| Compound | Symmetry | Method | Result |
|---|---|---|---|
| As1 I1 Se1 | P2_1/m | DFT (LDA) | unit cell volume (6 atoms) 169.3 Å³; volume per atom 28.22 Å³ |
| GeSnS4 | I-4 | DFT-HSE06 | cell volume V 323.3 Å³; number of formula units Z 2 |
| rock-salt ZrN | Fm-3m | MS2 | unit cell volume 95.82 Å³; number of atoms in the cell 8; volume per atom 11.98 Å³ |
| Ca1 Cu1 P1 | P6_3/mmc | PET-MAD-S 1.6 (machine-learned potential) | conventional cell volume (6 atoms) 109.7 Å³ |
| K1 La1 O6 Sn2 | I-42m | DFT-PBEsol | cell volume 264.8 Å³; number of atoms in the cell 20 |
| RuPd3SiGe3 | Pm | DFT-r2SCAN | unit cell volume 123.1 Å³; number of formula units Z 1; volume per atom 15.39 Å³ |
| PaOClF2 | Pnma | r2SCAN+rVV10 | cell volume V 320.8 Å³; number of formula units Z 4 |
| Ni5 Pt1 | P4/mmm | DFT-r2SCAN | cell volume 68.94 Å³; number of formula units Z 1 |
| Bi4 Mg2 O15 Pb1 Ti3 | P1 | DFT-HSE06 | unit cell volume 343.2 Å³; number of atoms in the cell 25 |
| zinc telluride | P6_422 | DFT-r2SCAN | cell volume 155.5 Å³; number of formula units Z 3 |
| Co4 Fe1 Ni12 Pt1 | P-1 | DFT-r2SCAN | unit cell volume (Z = 1) 197.2 Å³ |
| L12 MnNi3 | Pm-3m | DFT-PBEsol | unit cell volume (Z = 1) 43.05 Å³; volume per atom 10.76 Å³ |